[DFT-r2SCAN] orthorhombic Al2NP [Pmc21]: conventional cell volume = 117.6 Å³, number of formula units Z = 2
[DFT-r2SCAN] tetragonal BeNi4Ge [P4/mmm]: conventional cell volume (12 atoms) = 123.0 Å³
[PET-MAD-S 1.6 (machine-learned potential)] orthorhombic VPb2AlO6 [Amm2]: conventional cell volume (Z = 2) = 235.5 Å³
[DFT-PBEsol] monoclinic NiCoPt2 [P2/m]: conventional cell volume = 52.14 Å³, number of atoms in the cell = 4, volume per atom = 13.04 Å³
[DFT-PBE] trigonal NbTaC2 [P-3m1]: conventional cell volume = 47.44 Å³, number of formula units Z = 1, volume per atom = 11.86 Å³
[r2SCAN+rVV10] alpha-sodium thiophosphate: conventional cell volume (16 atoms) = 333.0 Å³
[DFT-PBEsol] LuScMn4O8 [C2/m] (remark: not the ground state): conventional cell volume (Z = 2) = 332.6 Å³
[PBE+U] V5NiO9F3 [Cm]: conventional cell volume = 395.6 Å³, number of atoms in the cell = 36
[DFT-PBEsol] orthorhombic dinickel germanide: conventional cell volume = 139.0 Å³, number of formula units Z = 4, volume per atom = 11.58 Å³
[DFT-r2SCAN] PdRhSe3 [R-3]: conventional cell volume (hexagonal axes) = 593.4 Å³, number of atoms in the cell = 30
[DFT-r2SCAN] orthorhombic IrCa2O4 [Pbam]: conventional cell volume = 173.9 Å³, number of formula units Z = 2, volume per atom = 12.42 Å³
[PET-OMAD-S (machine-learned potential)] tetragonal V2W5Nb [I4/mmm]: conventional cell volume = 243.7 Å³, number of atoms in the cell = 16
[DFT-PBEsol] trigonal Pt2SrBaO6 [P3m1]: conventional cell volume = 149.5 Å³, number of formula units Z = 1
[DFT-HSE06] orthorhombic AuY [Cmcm]: conventional cell volume = 191.3 Å³, number of formula units Z = 4
[DFT-r2SCAN] monoclinic SnCoLiNaO4 [P2/m]: conventional cell volume (8 atoms) = 86.47 Å³
[DFT-r2SCAN] KAlSi3O8 [P3]: conventional cell volume (Z = 1) = 189.0 Å³
[DFT-HSE06] trigonal V2RuTa2N5 [P3m1]: conventional cell volume (10 atoms) = 96.74 Å³
[r2SCAN+rVV10] orthorhombic SnBa2Te3 [Imm2]: conventional cell volume = 1452 Å³, number of formula units Z = 6
[DFT-r2SCAN] Rb4SrU3O12 [Im-3m]: conventional cell volume = 674.8 Å³, number of formula units Z = 2, volume per atom = 16.87 Å³
[DFT-HSE06] CuNb2Sb3 [P-4m2]: conventional cell volume = 117.2 Å³, number of formula units Z = 1
[DFT-r2SCAN] EuOBr [P4/nmm]: conventional cell volume = 129.7 Å³, number of formula units Z = 2
[DFT-PBEsol] trigonal InRh3Fe2 [P-3m1]: conventional cell volume = 84.71 Å³, number of atoms in the cell = 6
[DFT-PBE] rock salt yttrium nitride: conventional cell volume = 118.0 Å³, number of atoms in the cell = 8
[DFT-PBEsol] CoPdO2 delafossite: conventional cell volume (hexagonal axes) = 121.3 Å³, number of atoms in the cell = 12, volume per atom = 10.11 Å³